First-principles data

NbCoGe (space group Pnma); r²SCAN (remark: the magnetic order is undecided); net magnetic moment 0.00 μB per formula unit
MnFe2GeO6 (space group R3, no. 146); r2SCAN+U; net magnetic moment 5.0 μB per formula unit
Mo5Ge2As2 (space group C2/m, no. 12); GGA-PBEsol; net magnetic moment 0.00 μB per formula unit
NaBeP (space group P4/nmm, no. 129); r2SCAN+rVV10; net magnetic moment 0.00 μB per formula unit
delafossite LaCuO2 (space group R-3m); GGA-PBE; net magnetic moment 0.00 μB per formula unit
KGd4O2N3 (space group R-3m); HSE; net magnetic moment 28.0 μB per formula unit
BaGa2GeTe5 (space group Pc, no. 7); r²SCAN; net magnetic moment 0.00 μB per formula unit
Li4Mn3H2S6 (space group C2, no. 5); r²SCAN; net magnetic moment 5.00 μB per formula unit
B1 MnO; r2SCAN+U; net magnetic moment 0.00 μB per formula unit
MnPdPt3Ni3 (space group P4mm, no. 99); GGA-PBEsol (remark: another spin order may be lower); net magnetic moment 5.45 μB per formula unit
RbLiAgCl3 (space group Cc, no. 9); HSE; net magnetic moment 0.00 μB per formula unit
CsCdIBr2 (space group P4/mmm, no. 123); r2SCAN+rVV10; net magnetic moment 0.00 μB per formula unit
TiTc3O12 (space group R3, no. 146); r²SCAN; net magnetic moment 0.00 μB per formula unit
CoCu14Ga (space group Amm2, no. 38); r²SCAN; net magnetic moment 0.00 μB per formula unit
CsYAl4CTe6 (space group F-43m); r2SCAN+rVV10; net magnetic moment 0.00 μB per formula unit
Sc2ThN3 (space group P-3m1, no. 164); r²SCAN; net magnetic moment 0.00 μB per formula unit